{"compound": "Ruddlesden–Popper Cs2SnI2Cl2", "space_group": "I4/mmm", "method": "r²SCAN+rVV10", "electrons per atom (filled shells, Cs 5p)": 6.0, "band centre from the valence band top (filled shells, Cs 5p) [eV]": -8.48, "electrons per atom (filled shells, Sn 5s)": 1.9, "band centre from the valence band top (filled shells, Sn 5s) [eV]": -5.67, "electrons per atom (filled shells, Sn 5p)": 1.5, "electrons per atom (filled shells, I 5p)": 5.6}
{"compound": "ordered Ge0.125Si0.875", "space_group": "P-43m", "system": "gallium-for-germanium substitution, optimal growth conditions for forming the defect", "method": "r²SCAN with HSE06 band edges", "formation energy with Fermi level at valence band top (charge 0) [eV]": 0.95, "formation energy with Fermi level at valence band top (charge -1) [eV]": 0.99}
{"compound": "V-Ta compound VTa3", "space_group": "P4/mmm", "method": "DFT (r2SCAN)", "resistivity from phonons at 300 K (in the basal plane) [μΩ cm]": 19.97, "resistivity from phonons at 300 K (along c) [μΩ cm]": 19.86, "electron-phonon coupling constant λ": 1.201, "electrons' mean free path at 300 K [nm]": 2.396}
{"compound": "MnP-type NiSi", "method": "hybrid DFT (HSE06)", "remark": "doubtful: it includes the strain energy of another functional's geometry", "formation energy [eV/atom]": -0.53, "expt.": "formation enthalpy = -20.5 kcal/mol (298 K)"}
{"compound": "ZnMnCrS4", "space_group": "Imma", "method": "DFT (r2SCAN)", "rms displacement along one axis at 298 K (Zn) [Å]": 0.095, "rms displacement along one axis at 298 K (Mn) [Å]": 0.087, "rms displacement along one axis at 298 K (Cr) [Å]": 0.079, "rms displacement along one axis at 298 K (S) [Å]": 0.088}
{"compound": "cerium actinium nickel oxide CeAc2NiO6", "space_group": "C2/m", "method": "r²SCAN+U", "mean spins with what they induce (Ni) [μB]": 2}
{"compound": "BaIn4", "space_group": "I4/mmm", "system": "(112) surface", "method": "DFT (r2SCAN)", "adsorption energy of whole NH3 in r2SCAN [eV]": -0.67}
{"compound": "cuspidine-type Ga2Pr4O9", "system": "chlorine-for-oxygen substitution, site 4e, (x, y, z) = (0.42, 0.0, 0.11), μ limit with the lowest defect E_form", "method": "r²SCAN with HSE06 band edges", "formation energy with Fermi level at valence band top (charge +1) [eV]": -2.33, "formation energy with Fermi level at valence band top (charge -1) [eV]": 6.20}
{"compound": "Y2Cu3Al", "space_group": "Fmmm", "method": "DFT (r2SCAN)", "field gradient Vzz (Al) [×10²¹ V/m²]": 2.82, "field gradient's asymmetry (Al)": 0.21, "quadrupole coupling size (Al) [MHz]": 9.99, "highest NQR line (Al) [MHz]": 2.97}
{"compound": "ordered CdSe0.6Te0.4", "space_group": "Imm2", "system": "+1.6% biaxial strain in (010), no Poisson relaxation", "method": "bond-order (force field)", "lowest optical phonon at the zone centre (negative if imaginary) [cm⁻¹]": 44.37}
{"compound": "sodium cadmium indium bromide NaCdInBr6", "space_group": "P312", "method": "r²SCAN+rVV10", "distance to the next valence band [eV]": 0.00}
{"compound": "indium tin oxide In2SnO5", "space_group": "Cmcm", "system": "(001) surface, 15.7-Å-thick slab", "method": "SG4", "remark": "doubtful: it includes the strain energy of another functional's geometry", "surface energy [J/m2]": 1.09}
{"compound": "barium aluminum silicide BaAl2Si2", "space_group": "I4/mmm", "system": "electron transport", "method": "r²SCAN + SOC", "remark": "The undoped crystal's own electrons and holes change the coefficient by 10 μV/K or more up to 10²¹ per cm³ at 300 K, up to 10²¹ at 600 K and up to 10²¹ at 900 K, and the second set's often at heavier doping and lower temperature too. Those values, of which some even have their sign reversed, hang on the overlap, and on giving electrons and holes the same relaxation time. r2SCAN can close a real gap. HSE06 gives these bands no gap", "Seebeck coefficient at 600 K (doping 1e+18 per cm³) [μV/K]": 2, "Seebeck coefficient at 600 K (doping 1e+19 per cm³) [μV/K]": 2, "Seebeck coefficient at 600 K (doping 1e+20 per cm³) [μV/K]": 2, "Seebeck coefficient at 600 K (doping 1e+21 per cm³) [μV/K]": 0}
{"compound": "MgHg2SeTe2", "space_group": "P3m1", "system": "with the lattice vectors of Hg2CdSeTe2", "method": "PET-MAD-S 1.6 (machine-learned potential)", "shear modulus (Hill average) [GPa]": 12.68, "Young's modulus (Hill average) [GPa]": 34.12, "elastic constant C11 [GPa]": 58.34, "elastic constant C12 [GPa]": 28.72, "elastic constant C13 [GPa]": 23.42, "elastic constant C33 [GPa]": 64.45}
{"compound": "CdK2GeTe4", "space_group": "I-42m", "method": "r²SCAN + SOC", "r2SCAN gap with the coupling [eV]": 0.60}
{"compound": "zirconium nickel indium antimonide Zr2Ni2InSb", "space_group": "I-42d", "system": "(101) surface, outermost layer a half layer of Ni, subsurface ZrSb, from the bulk band edges", "method": "hybrid DFT (HSE06)", "surface ionization energy [eV]": 4.28}
{"compound": "Ce-Ni-Zn compound CeNiZn", "space_group": "P-62m", "method": "DFT (r2SCAN)", "electrons per atom (filled shells, Zn 3d)": 9.9, "band centre from the Fermi level (filled shells, Zn 3d) [eV]": -7.16}
{"compound": "barium indium titanium sulfide Ba2InTiS5", "space_group": "Cmc21", "method": "r²SCAN+rVV10", "shear modulus [GPa]": 28.4, "Young's modulus [GPa]": 71.5, "Poisson ratio": 0.26, "density [g/cm³]": 4.41, "hydrostatic bulk modulus [GPa]": 48.4, "universal anisotropy index": 0.22}
{"compound": "BiCuS2", "space_group": "Pnma", "system": "holes", "method": "r²SCAN + SOC", "remark": "The undoped crystal's own electrons and holes change the coefficient by 10 μV/K or more up to 10¹⁹ per cm³ at 600 K and up to 10²⁰ at 900 K, and the second set's often at heavier doping and lower temperature too. Those values, of which some even have their sign reversed, hang on the gap, and on giving electrons and holes the same relaxation time. r2SCAN usually makes a gap too narrow", "highest power factor over relaxation time (with a coefficient of at least 100 microvolt per K, 300 K) [×10¹⁰ W/(m K² s)]": 9.9}
{"compound": "Sc-Rh-Ga compound ScRhGa3", "space_group": "Pm-3m", "method": "DFT (r2SCAN)", "reflectance (450 nm) [%]": 47, "reflectance (550 nm) [%]": 51, "reflectance (633 nm) [%]": 51, "reflectance (650 nm) [%]": 50}
{"compound": "Ca2SrSSe2", "space_group": "Immm", "system": "ε_biax = -3.6% in the (001) plane", "method": "DFT-PBEsol", "lowest optical phonon at the zone centre (negative if imaginary) [cm⁻¹]": 109.3, "mean electronic relative permittivity": 5.684, "long-wavelength refractive index (mean over directions)": 2.384}
{"compound": "iron ruthenium oxide FeRuO4", "space_group": "P21/c", "method": "DFT (r2SCAN)", "volume [Å³/atom]": 10.3}
{"compound": "Ca2AuN", "space_group": "Cmcm", "method": "HSE06 + SOC", "undoped Seebeck coefficient (a, 300 K) [μV/K]": 91, "undoped Seebeck coefficient (a, 600 K) [μV/K]": 53, "undoped Seebeck coefficient (a, 900 K) [μV/K]": 15}
{"compound": "VCo2Ni8", "space_group": "C2/m", "method": "r²SCAN + SOC", "spin magnetisation [T]": 0.70}
{"compound": "CaI2/PtO2 van der Waals heterostructure", "method": "r²SCAN+rVV10 with HSE06 band edges", "electron barrier from the lower sheet into the upper [eV]": 2.34}
{"compound": "La3O2N", "space_group": "Fddd", "method": "hybrid DFT (HSE06)", "calculated band gap [eV]": 0.00}
{"compound": "SnS2O6", "space_group": "P21/c", "system": "hydrogen interstitial, optimal growth conditions for forming the defect", "method": "r²SCAN with HSE06 band edges", "formation energy with Fermi level in mid gap [eV]": 1.21}
{"compound": "magnesium zinc oxide Mg4Zn7O11", "space_group": "Cc", "system": "(010) surface", "method": "DFT (r2SCAN)", "surface ionization energy [eV]": 5.74}
{"compound": "Fe5Mn3Ca2Sr6O24", "space_group": "P2", "method": "r²SCAN+U", "field gradient Vzz (Ca) [×10²¹ V/m²]": -1.06, "field gradient's asymmetry (Ca)": 0.06, "quadrupole coupling size (Ca) [MHz]": 1.04, "highest NQR line (Ca) [MHz]": 0.224}
{"compound": "barium molybdenum telluride BaMo3Te3", "space_group": "P63/m", "method": "r²SCAN+rVV10", "electrons per atom (filled shells, Ba 5p)": 6.0, "band centre from the Fermi level (filled shells, Ba 5p) [eV]": -14.86, "electrons per atom (filled shells, Mo 4d)": 5.3, "band centre from the Fermi level (filled shells, Mo 4d) [eV]": -3.35, "electrons per atom (filled shells, Te 5s)": 1.8, "band centre from the Fermi level (filled shells, Te 5s) [eV]": -12.54}
{"compound": "Ti-W-Al compound Ti3WAl2", "space_group": "P4/mmm", "system": "neutral antisite titanium on the tungsten sublattice, periodic cell with 24 atoms", "method": "DFT-PBEsol", "density of states within about 0.4 eV of the Fermi level [states/eV per atom]": 0.821}
{"compound": "Ba2TiO4", "space_group": "P21/c", "system": "neutral O vacancy, site 4e at 0.28 0.01 0.57, O-rich", "method": "DFT (r2SCAN)", "unrelaxed formation energy [eV]": 6.51, "change of net moment [μB]": 0.0}